DFT results

With rSCAN, we obtain for CaZrIrAl (F-43m) a cell volume V of 289.9 Å³ and a number of formula units Z of 4. Calculations on CdMgSe₃Zn (Imm2) with PET-MAD-S 1.6 (machine-learned potential) yield a volume of the conventional unit cell (Z = 2) of 310.2 Å³ and a volume per atom of 25.85 Å³. With r²SCAN, we obtain for CrRu₃ (Pm-3m) a unit cell volume of 52.51 Å³ and a number of formula units Z of 1. Calculations on MgRu₂ScZr₂ (I4/mmm) with r²SCAN yield a cell volume V (24 atoms) of 455.0 Å³ and a volume per atom of 18.96 Å³. With MACE-MPA-0 (machine-learned potential), we obtain for BaFeSi₃ (I4mm) a conventional cell volume of 186.7 Å³ and a number of atoms in the cell of 10. With r²SCAN, we obtain for Heusler MgNi₂Sn a unit cell volume (Z = 4) of 228.2 Å³ and a volume per atom of 14.26 Å³. With r²SCAN+rVV10, we obtain for germanium(IV) oxide (P-3m1) a cell volume of 32.31 Å³ and a number of atoms in the cell of 3. With r²SCAN, we obtain for FeSi2 (Cmce) a cell volume of 586.6 Å³ and a number of atoms in the cell of 48.